Calculated properties

K2Se(110) (Fm-3m) on Ga2AsP(112) (P-4m2) [zincblende (110)] by r2SCAN+rVV10 => work of separation (WoS) 0.662 J/m2, minimum interfacial distance 2.47 Å, dipole potential step across the interface -2.48 eV
monoclinic FrAu3SeS (space group Cm) by PBEsol => average high-frequency dielectric constant 6.241, directionally averaged long-wavelength refractive index 2.498
tetragonal Cd2SnSiAs4 (space group I-4), Cd vacancy, 2c position, (x, y, z) = (0, 0.5, 0.25) by r2SCAN+rVV10 with HSE06 band edges (remark: further charges may be stable) => transition level (2+/2-) above Ev 0.10 eV, transition level (2+/2-) below Ec 0.81 eV
BaLa2Ti3O10 (space group Cmcm), electrons by HSE06 with spin–orbit coupling => thermoelectric power (TEP) at room temperature with doping of 1e+18 per cubic centimetre -473 μV/K, thermoelectric power (TEP) at room temperature with doping of 1e+19 per cubic centimetre -275 μV/K, thermoelectric power (TEP) at room temperature with doping of 1e+20 per cubic centimetre -88 μV/K
hexagonal K4(S2)(CO3) (space group P-6m2) by HSE06 => computed band gap 3.43 eV
rhombohedral K2Cd(SeO3)2 (space group R-3m), F atom occupying an O lattice site by HSE06 => donor level (+/0) above Ev 2.57 eV, donor level (+/0) below Ec 2.90 eV, acceptor level (0/-) above Ev 3.40 eV, acceptor level (0/-) below Ec 2.07 eV
monoclinic C12H26O2 (space group P2_1/c) by r2SCAN+rVV10 => energy above hull (E_hull) 64 meV/atom, E_coh 4.25 eV atom⁻¹, density 1.19 g/cc
orthorhombic Bi2SSe2 (space group Pnma), (010) face, 4.1 Å thick film by HSE06 => surface energy 0.17 J/m2
CdSe(11-20) (P6_3mc) on SrMoO4(112) (I4_1/a) by r2SCAN+rVV10 with HSE06 band edges => ΔEv (CdSe relative to SrMoO4) 2.38 eV, ΔEc (CdSe relative to SrMoO4) -1.34 eV
monoclinic HfTi5N5 (space group C2/m) by HSE06 => enthalpy of formation -1.72 eV atom⁻¹
tetragonal La2IrPt3Al4 (space group P-4m2) by r2SCAN => enthalpy of formation -1.15 eV atom⁻¹
monoclinic CuZn3O(PO4)2 (space group C2/m), (11-1) face, O termination above O (out of ZnO), Zn (out of ZnO) and P, from the bulk band edges by r2SCAN => VBM depth below vacuum 6.71 eV
orthorhombic BaSi (barium monosilicide) (space group Cmcm) by r2SCAN => average partial charge on barium by Bader partitioning 1.11 e, average partial charge on silicon by Bader partitioning -1.11 e
orthorhombic SrMg2CrN4 (space group Pmn2_1) by r2SCAN with spin–orbit coupling => intrinsic electrical conductivity in the a direction divided by the relaxation time at 900 K 0.00016 ×10¹⁸ per Ω m s, σb/τ (undoped, 900 K) 9e-05 ×10¹⁸ per Ω m s, conductivity-to-relaxation-time ratio (undoped, c direction, 900 K) 0.00015 ×10¹⁸ per Ω m s
tetragonal Ba4Hf3S10 (space group I4/mmm) by HSE06 with spin–orbit coupling => Seebeck coefficient along a at zero doping and T = 900 K -623 μV/K, Seebeck coefficient along c at zero doping and T = 900 K 863 μV/K
GaP (gallium phosphide), pair made of a Cd atom occupying a Ga lattice site and a N atom occupying a P lattice site by HSE06 (remark: shallow levels aren't counted) => stable charge state for all Fermi levels in the gap -1 e
orthorhombic Na4VO4(OH) (space group Pnma) by r2SCAN with spin–orbit coupling => VB spin splitting 0.00 meV, spin-splitting coefficient αVB 0.00 eV Å, CB spin splitting 0.00 meV, linear spin-splitting coefficient of the conduction band 0.00 eV Å
monoclinic CdSe2O5 (space group C2/c) by r2SCAN+rVV10 => shear modulus 18 GPa, elastic modulus (E) 48 GPa
cubic Ba2FeSbO6 (space group Fm-3m), (210) face by r2SCAN+U => surface energy 1.23 J/m2
Mg1.762Pd0.238Si (space group Fm-3m), chemically disordered alloy by r2SCAN => mixing energy per atom (ΔE_mix) 66.7 meV/atom, interaction parameter Ω 0.954 eV per shared site, net spin magnetic moment per atom 0.00 μ_B/atom, density 2.61 g/cc, (V − V_Vegard)/V_Vegard -0.3 %
orthorhombic Ba2ZnSb (space group Amm2) by r2SCAN+rVV10 => enthalpy of formation -0.79 eV atom⁻¹
monoclinic La4GeSeS2 (space group P2/m) by r2SCAN+rVV10 => mean La Bader volume 23.2 Å³, mean Ge Bader volume 35.0 Å³, mean Se Bader volume 32.6 Å³, mean S Bader volume 29.4 Å³
GeGaSbSe (space group P3m1) by PBEsol+D3(BJ) (remark: doubtful: it relaxed to a cell whose proportions differ from the given one's by over 8%) => average volume per atom 24.9 Å3/atom
Fe7Sn (space group I4/mmm), -2% uniaxial strain along [001] by PET-OMat-S (machine-learned potential) => average volume per atom 12.6 Å3/atom